Calculated properties

Compound & Symmetry & System & Functional & Near-Fermi-level density of states (DOS, window half-width ≈ 0.2 eV) [states/eV per atom] \\
\hline
Pt5Cd & No. 123 & - & DFT (LDA) & 1.319 \\
antiperovskite La3InO & Pm-3m & at 1.5 GPa & r²SCAN+SOC & 0.575 \\